* MnP-type chromium arsenide: PET-OMat-S (machine-learned potential) unit cell volume 122.0 Å³, number of atoms in the cell 8, volume per atom 15.24 Å³
* La2Co2RhNi (C2/m): r2SCAN (remark: doubtful: it relaxed to a cell whose proportions differ from the given one's by over 8%) unit cell volume (Z = 2) 208.1 Å³, volume per atom 17.35 Å³